DFT results

GGA-PBEsol run on SrCaZnN2 (I4mm) finished: C33 = 203.4 GPa, C44 = 24.34 GPa, ν (Hill average) = 0.279, vL (polycrystal) = 5.577 km/s, polycrystalline transverse sound velocity = 3.087 km/s, Debye temperature from elastic constants = 397.0 K
BEEF-vdW run on tistarite (titanium(III) oxide) finished: C33 = 292 GPa, C44 = 93.7 GPa, C66 = 88.8 GPa